Computed values

Task: estimate the DFT-PBEsol result for rhombohedral Ag₂In (space group R3m).
Answer: volume of the conventional unit cell (hexagonal axes, 9 atoms) 168.2 Å³

Q: What does DFT-r2SCAN give for V8Be (space group I4/mmm)?
A: The conventional cell volume is 230.9 Å³ and the number of atoms in the cell is 18.

Task: estimate the TM result for ScInN2 (space group R3m).
Answer: unit cell volume (hexagonal axes) 362.0 Å³ and number of formula units Z 6

Task: estimate the PET-OMat-S (machine-learned potential) result for monoclinic Mg₂ZrTaN₄ (space group P2/m).
Answer: conventional cell volume (8 atoms) 88.31 Å³